DFT results

* Ga7Ru(BF4)8 [P1]: r2SCAN bulk modulus 12 GPa
* Ag4CuAl5 [P4/mmm], on the lattice of Ru4CuAl5: r2SCAN density of states within about 0.2 eV of the Fermi level 0.263 states/eV per atom
* Sr3YRhO6 [R-3c], holes: r²SCAN with spin–orbit coupling (remark: The holes are so heavy that they may hop rather than move in bands, which the calculation assumes) Seebeck coefficient at 600 K (doping 1e+18 per cm³) 815 μV/K, Seebeck coefficient at 600 K (doping 1e+19 per cm³) 616 μV/K, Seebeck coefficient at 600 K (doping 1e+20 per cm³) 418 μV/K, Seebeck coefficient at 600 K (doping 1e+21 per cm³) 218 μV/K
* tetragonal Nb4Ru5In [P4/mmm]: r2SCAN interband ε2 (0.5 eV) 82, interband ε2 (0.75 eV) 50, interband ε2 (1 eV) 31, interband ε2 (1.25 eV) 25, interband ε2 (1.5 eV) 23, interband ε2 (2 eV) 30